When HfSi (hafnium monosilicide) (#63) is calculated with MACE-MPA-0 (machine-learned potential) (remark: doubtful: it relaxed to a cell whose proportions differ from the given one's by over 8%), the conventional cell volume is 155.2 Å³, the number of formula units Z is 4 and the volume per atom is 19.40 Å³.
We ran r2SCAN+U on Ag₂Mg₂Fe(AsO₄)₃ (#15) and found that its conventional cell volume (80 atoms) is 948.8 Å³.
When BaZn₄O₅ (#82) is calculated with r2SCAN, the unit cell volume (20 atoms) is 271.6 Å³.
We ran r2SCAN on WMoC₂ (#25) and found that its unit cell volume is 41.52 Å³, its number of formula units Z is 1 and its volume per atom is 10.38 Å³.
We ran MACE-MPA-0 (machine-learned potential) on Hf₃ZrO₈ (#38) and found that its unit cell volume (24 atoms) is 273.7 Å³.
We ran SOGGA on CdIn₃Ir₄Rh₄Al₄ (#215) and found that its unit cell volume is 236.3 Å³, its number of formula units Z is 1 and its volume per atom is 14.77 Å³.
We ran AM05 on TiTa₂Al (#123) and found that its unit-cell volume (Z = 1) is 66.50 Å³ and its volume per atom is 16.62 Å³.
We ran MACE-MPA-0+D3(BJ) (machine-learned potential) on KTlO (#166) and found that its cell volume V (hexagonal axes, 18 atoms) is 413.8 Å³ and its volume per atom is 22.99 Å³.
We ran PBEsol on Pb3GeO5 (P-43m) and found that its unit cell volume is 151.5 Å³, its number of formula units Z is 1 and its volume per atom is 16.83 Å³.
We ran GFN1-xTB (tight binding) on chlorargyrite (silver monochloride) and found that its unit cell volume is 173.7 Å³, its number of atoms in the cell is 8 and its volume per atom is 21.72 Å³.
When CuMn₂O₅ (#15) is calculated with r2SCAN+U, the unit cell volume (32 atoms) is 309.1 Å³.
When PbZr₃O₄F₆ (#225) is calculated with PBEsol, the cell volume is 1295 Å³, the number of formula units Z is 8 and the volume per atom is 11.56 Å³.
We ran r2SCAN+rVV10 on Rh₇MoSe₃₆Cl₂₄ (#1) and found that its unit cell volume is 1772 Å³, its number of formula units Z is 1 and its volume per atom is 26.06 Å³.
When EuGaF₅ (#4) is calculated with r2SCAN+rVV10, the unit cell volume (Z = 2) is 175.3 Å³.
When KSc₂NbO₆ (#146) is calculated with PBEsol, the cell volume V (hexagonal axes, 30 atoms) is 380.4 Å³ and the volume per atom is 12.68 Å³.
We ran r2SCAN on HfO2 (Pa-3) and found that its unit cell volume is 137.4 Å³, its number of formula units Z is 4 and its volume per atom is 11.45 Å³.